Calculated properties

DFT-r2SCAN predicts that ThOs2Si2 (I4/mmm) has a conventional cell volume (Z = 2) of 174.2 Å³. DFT-r2SCAN gives Ir5Zn2AlB2 (P4/mbm) a conventional cell volume of 251.8 Å³ and a number of atoms in the cell of 20. PET-OMat-S (machine-learned potential) gives FeMn4Ni4 (I4/mmm) (remark: not the ground state) a conventional cell volume (Z = 2) of 192.4 Å³ and a volume per atom of 10.69 Å³. WC gives Ca2Li3 intermetallic (P-3m1, trigonal) a conventional cell volume (Z = 1) of 145.6 Å³ and a volume per atom of 29.11 Å³. rev-vdW-DF2 predicts that NbPI (P-6m2, hexagonal) has a conventional cell volume of 151.0 Å³ and a number of formula units Z of 2. SevenNet-l3i5 (machine-learned potential) gives TaNbNi intermetallic (Fmmm, orthorhombic) a conventional cell volume of 379.7 Å³ and a number of formula units Z of 8. DFT-r2SCAN gives Bi5SnS5 (C2/m) a conventional cell volume (22 atoms) of 619.6 Å³. DFT-r2SCAN gives V6MnGa intermetallic (Pm-3, cubic) a conventional cell volume (Z = 1) of 105.4 Å³.